First-principles data

Calculations on In2Ti5N3 [R-3m, rhombohedral] with DFT (r2SCAN) yield a D_calc of 6.37 g/cm³, an energy relative to competing phases of 12 meV per atom, a cohesive energy per atom of 5.60 eV per atom and an electronic density of states at the Fermi level N(EF) of 0.59 per eV per atom. With DFT (r2SCAN), we obtain for amorphous Ni76P24 (remark: a learned potential made the glass) a material density of 7.99 g/cm³.